Simulation summary

Task: estimate the r²SCAN result for sodium metaniobate (space group No. 99) (shear strain of +1.8% between the [001] and [110] directions).
Answer: strain energy per atom 0.381 meV atom⁻¹ and shear stress σ_s 0.567 GPa

Task: estimate the GGA-PBEsol result for cadmium thioindate (space group No. 121) (shear strain of +4.5% between the [001] and [100] directions).
Answer: strain energy per atom 3.320 meV atom⁻¹ and shear stress σ_s 0.951 GPa

Q: What does MACE-MPA-0 (machine-learned potential) give for NiSnF6 (space group No. 148) (-3% [0001] uniaxial strain)?
A: The strain energy per atom is 2.520 meV atom⁻¹ and the uniaxial normal stress (compression negative) is -1.703 GPa.

Task: estimate the SevenNet-l3i5 (machine-learned potential) result for wurtzite-kesterite CZSiS (+2.4% equibiaxial strain in (100)).
Answer: strain energy per atom 7.173 meV atom⁻¹ and average in-plane stress (σ_xx + σ_yy)/2 (tensile > 0) 2.567 GPa

Q: What does PET-OMat-S (machine-learned potential) give for Pb4Sn3Se2Te5 (space group No. 160) (-1.5% equibiaxial strain in (0001))?
A: The strain energy per atom is 2.647 meV atom⁻¹ and the average in-plane stress (σ_xx + σ_yy)/2 (tensile > 0) is -0.742 GPa.

Q: What does r²SCAN give for Be3ZnSeTe3 (space group No. 6) (+2% equibiaxial strain in (100))?
A: The strain energy per atom is 7.513 meV atom⁻¹ and the average in-plane stress (σ_xx + σ_yy)/2 (tensile > 0) is 2.557 GPa.

Task: estimate the GGA-PBEsol result for La2AgAuIn2Ga4 (space group No. 5) (+1.6% equibiaxial strain in (001)) (remark: doubtful).
Answer: strain energy per atom 5.160 meV atom⁻¹

Q: What does GGA-PBEsol give for SnSi4Ge4C (space group No. 8) (+1.5% equibiaxial strain in (100))?
A: The strain energy per atom is 4.813 meV atom⁻¹ and the average in-plane stress (σ_xx + σ_yy)/2 (tensile > 0) is 2.564 GPa.

Task: estimate the GGA-PBEsol result for Pb5S2Se3 (space group I4/mmm) (+1.5% biaxial strain in the (001) plane).
Answer: strain energy per atom 5.492 meV atom⁻¹ and average in-plane stress (σ_xx + σ_yy)/2 (tensile > 0) 2.057 GPa

Task: estimate the PET-OMAD-S+D3(BJ) (machine-learned potential) result for ordered Ga0.5Al0.5Sb (space group No. 156) (ε = +2% along [0001], all other strain components zero).
Answer: strain energy per atom 3.533 meV atom⁻¹ and uniaxial normal stress (compression negative) 2.025 GPa

Task: estimate the r2SCAN+D3(BJ) result for WMoSSe2Te (space group P3m1) (-1% biaxial strain in the (0001) plane).
Answer: strain energy per atom 3.207 meV atom⁻¹ and average in-plane stress (σ_xx + σ_yy)/2 (tensile > 0) -2.389 GPa

Task: estimate the SevenNet-0 (machine-learned potential) result for ZrCoSi (space group Pnma) (-1.2% biaxial strain in the (010) plane).
Answer: strain energy per atom 2.363 meV atom⁻¹ and average in-plane stress (σ_xx + σ_yy)/2 (tensile > 0) -2.142 GPa

Task: estimate the CHGNet 0.3.0 (machine-learned potential) result for FeNi2Au (space group No. 166) (-1.5% equibiaxial strain in (0001)).
Answer: strain energy per atom 4.756 meV atom⁻¹ and average in-plane stress (σ_xx + σ_yy)/2 (tensile > 0) -3.893 GPa

Q: What does PET-OMat-S+D3(BJ) (machine-learned potential) give for Ga4TaNb3O16 (space group C2) (-3.6% uniaxial strain along [001], other dimensions held)?
A: The strain energy per atom is 14.34 meV atom⁻¹ and the uniaxial normal stress (compression negative) is -11.96 GPa.

Task: estimate the DFT-LDA result for PbTe (space group P63/mmc) (+1.6% uniaxial strain along [11-20], other dimensions held).
Answer: strain energy per atom 1.415 meV atom⁻¹ and uniaxial normal stress (compression negative) 0.888 GPa

Q: What does DFT-LDA give for ordered InTe0.25Se0.5S0.25 (space group No. 8) (-4.5% biaxial (100) strain at constant perpendicular cell length)?
A: The strain energy per atom is 38.25 meV atom⁻¹ and the average in-plane stress (σ_xx + σ_yy)/2 (tensile > 0) is -5.206 GPa.

Task: estimate the r²SCAN result for CdHg4Se5 (space group I-4) (-4.5% biaxial strain in the (001) plane).
Answer: strain energy per atom 15.43 meV atom⁻¹ and average in-plane stress (σ_xx + σ_yy)/2 (tensile > 0) -1.895 GPa

Q: What does optB88-vdW give for ZnSiSb2 (space group I-42d) (+1% biaxial strain in the (100) plane)?
A: The strain energy per atom is 1.332 meV atom⁻¹ and the average in-plane stress (σ_xx + σ_yy)/2 (tensile > 0) is 0.763 GPa.

Task: estimate the r²SCAN result for Ag2HgSnS4 (space group No. 121) (+0.5% [001] uniaxial strain).
Answer: strain energy per atom 0.050 meV atom⁻¹ and uniaxial normal stress (compression negative) 0.129 GPa

Q: What does PET-OMat-S (machine-learned potential) give for CaYPt2 (space group P4/mmm) (+0.75% uniaxial strain along [001])?
A: The strain energy per atom is 0.261 meV atom⁻¹ and the uniaxial normal stress (compression negative) is 0.529 GPa.

Q: What does PET-OMAD-S (machine-learned potential) give for RuAsSe (space group No. 4) (+2% equibiaxial strain in (001))?
A: The strain energy per atom is 13.36 meV atom⁻¹ and the average in-plane stress (σ_xx + σ_yy)/2 (tensile > 0) is 5.949 GPa.

Task: estimate the PBEsol+D3 result for rock-salt SrO (space group Fm-3m) (-2.4% biaxial strain in the (110) plane).
Answer: strain energy per atom 12.48 meV atom⁻¹ and average in-plane stress (σ_xx + σ_yy)/2 (tensile > 0) -5.189 GPa

Task: estimate the SevenNet-0 (machine-learned potential) result for C54 TiGe2 (space group Fddd) (+3% uniaxial strain along [100]).
Answer: strain energy per atom 3.323 meV atom⁻¹ and uniaxial normal stress (compression negative) 2.294 GPa

Task: estimate the SOGGA result for stannite-type Cu2CdSnTe4 (+3% [100] uniaxial strain).
Answer: strain energy per atom 2.746 meV atom⁻¹ and uniaxial normal stress (compression negative) 1.051 GPa

Task: estimate the DFT-LDA result for WMoPt4 (space group P4/mmm) (+2.4% uniaxial strain along [001]) (remark: doubtful).
Answer: strain energy per atom 8.575 meV atom⁻¹

Q: What does MACE-MPA-0 (machine-learned potential) give for PuGe2 (space group No. 15) (+1.5% [001] uniaxial strain)?
A: The strain energy per atom is 0.632 meV atom⁻¹ and the uniaxial normal stress (compression negative) is 0.526 GPa.

Q: What does DFT-LDA give for 3R-molybdenum(IV) selenide (space group No. 160) (+2.4% equibiaxial strain in (0001))?
A: The strain energy per atom is 14.93 meV atom⁻¹ and the average in-plane stress (σ_xx + σ_yy)/2 (tensile > 0) is 5.111 GPa.

Q: What does r²SCAN give for 8H-SiC (space group P63mc) (+3% uniaxial strain along [0001])?
A: The strain energy per atom is 15.73 meV atom⁻¹ and the uniaxial normal stress (compression negative) is 16.00 GPa.

Q: What does AM05 give for TiRh7 (space group No. 225) (+2% equibiaxial strain in (110))?
A: The strain energy per atom is 19.13 meV atom⁻¹ and the average in-plane stress (σ_xx + σ_yy)/2 (tensile > 0) is 10.99 GPa.

Task: estimate the r2SCAN+D3(BJ)-ATM result for spinel ZnGa2O4 (space group Fd-3m) (-1.5% uniaxial strain along [111]).
Answer: strain energy per atom 2.156 meV atom⁻¹ and uniaxial normal stress (compression negative) -4.461 GPa

Q: What does PET-OMAD-S (machine-learned potential) give for MgCu4Sn (space group F-43m) (+1% biaxial strain in the (001) plane)?
A: The strain energy per atom is 1.355 meV atom⁻¹ and the average in-plane stress (σ_xx + σ_yy)/2 (tensile > 0) is 1.531 GPa.

Q: What does SCAN+rVV10 give for ordered InTe0.5Se0.5 (space group No. 69) (-2.25% equibiaxial strain in (010))?
A: The strain energy per atom is 6.323 meV atom⁻¹ and the average in-plane stress (σ_xx + σ_yy)/2 (tensile > 0) is -1.548 GPa.